Computed values

| formula | symmetry | theory | remark | result |
|---|---|---|---|---|
| NiY3O6 | R-3, rhombohedral | r²SCAN+U | the magnetic order is undecided | total magnetic moment per formula unit 1.0 μB |
| GaPtHf4 | P4/mcc, tetragonal | r²SCAN | - | total magnetic moment 0.2 μB/formula unit |
| Na3InO2F2 | R-3m | r²SCAN | - | total magnetic moment per formula unit 0.00 μB |
| MnN2Se2 | C2/m, monoclinic | r²SCAN+rVV10 | - | total spin moment 3.0 μB/formula unit |
| ThGeS | I4/mmm | r²SCAN+rVV10 | - | net magnetic moment 0.00 μB per formula unit |
| CrWSi2C4 | P3m1, trigonal | vdW-DF-cx | another spin order may be lower | magnetic moment 1.75 μB/formula unit |
| PtPbI6 | P312, trigonal | optB86b-vdW | - | total spin moment 0.00 μB per formula unit |
| Fe2ReV | F-43m, cubic | r²SCAN | - | net magnetic moment 4.77 μB per formula unit |
| CuCoIrW | F-43m, cubic | MGGAC | doubtful; another spin order may be lower | net magnetic moment 1.15 μB/formula unit |
| GaYN2 | Fdd2, orthorhombic | r²SCAN | - | net magnetic moment 0.00 μB per formula unit |
| Bi2In5 | C2/m, monoclinic | r²SCAN+rVV10 | - | total magnetic moment per formula unit 0.00 μB |
| Co4LaCaAs4 | P4/mmm, tetragonal | HSE | - | total spin moment per formula unit 4.12 μB |
| CuAlNi6 | C2/m, monoclinic | HISS | another spin order may be lower | net moment per formula unit 3.76 μB |
| RuAlO3 | P21/c, monoclinic | r²SCAN | - | magnetic moment per formula unit 0.00 μB |
| MnCoF4 | Cmmm | r²SCAN | not the ground state | total spin moment 8.00 μB per formula unit |
| NpCuTlTe3 | Cmcm, orthorhombic | r²SCAN+rVV10 | - | magnetic moment per formula unit 0.00 μB |
| GaZnYGe | P-3m1, trigonal | r²SCAN | - | total magnetic moment per formula unit 0.00 μB |
| CoFeTi2 | Fm-3m, cubic | r²SCAN | - | net magnetic moment 0.98 μB/formula unit |
| Mn2Hg2STe3 | Pmmm, orthorhombic | LDA | another spin order may be lower | magnetic moment 9.51 μB per formula unit |
| HgCrO4 | Cmcm | r²SCAN | - | magnetic moment 0.00 μB/formula unit |
| β-ZrNBr | - | r²SCAN | - | net moment per formula unit 0.00 μB |
| MgGaGeN3 | Cc | HSE | - | magnetic moment 0.00 μB/formula unit |
| NpBaRbO4 | I4mm, tetragonal | r²SCAN | - | total spin moment 2.00 μB per formula unit |
| MnAl2 | Immm | r²SCAN | - | magnetic moment 0.00 μB/formula unit |
| AgCuIrO4 | Imma | r²SCAN | - | total magnetic moment 0.95 μB/formula unit |
| AlMoTi2 | P4/mmm, tetragonal | r²SCAN | - | net magnetic moment 0.00 μB/formula unit |
| Al5Os6Mn | Cmmm, orthorhombic | GGA-PBEsol | doubtful; another spin order may be lower | total magnetic moment 2.15 μB/formula unit |
| RuCsGe | P4/nmm, tetragonal | GGA-PBE | - | magnetic moment 0.00 μB per formula unit |
| RaMnO(BO3) | P21/m | r²SCAN+U+rVV10 | the magnetic order is undecided | total magnetic moment per formula unit 4.00 μB |
| HgPbCs2Cl6 | P21/m, monoclinic | r²SCAN+rVV10 | - | total spin moment per formula unit 0.00 μB |
| Ga2Ag2Eu | I4/mmm, tetragonal | GGA-PBEsol | another spin order may be lower | net moment 6.96 μB/formula unit |
| Ni2NbTaSi4 | P4mm, tetragonal | HSE | another spin order may be lower | magnetic moment per formula unit 1.33 μB |